Calculated properties

- Ba$_3$AlN$_3$ in P6$_3$/m, No. 176: hybrid DFT (HSE06) calculated min. direct gap 1.25 eV, calculated band gap in the presence of spin-orbit coupling 1.09 eV, ρ 4.81 g/cm3, decomposition energy ΔE$_d$ (compound minus competing phases) 88 meV/atom